First-principles data

formula & space group & method & result \\
\hline
AmRbSe$_{2}$ & R$\bar{3}$m, rhombohedral & r²SCAN+rVV10 & net magnetic moment μ 1.5 μB/atom \\
BaMg5Au2 & Immm & r2SCAN & width of the hyperbolic energy window 0.00 eV; chroma C* 3.5; L* colour parameter 88; a* -1; CIE 1976 colour parameter b* 3; minimum ħω_p over polarizations 4.44 eV \\